First-principles data

Compound  Symmetry  Method  ΔEf(RPA) − ΔEf(DFT) [eV per atom]
SrCaCuGe₃  Fmmm  derived from r²SCAN and from the RPA on formation and cohesion (on r²SCAN's orbitals)  0.054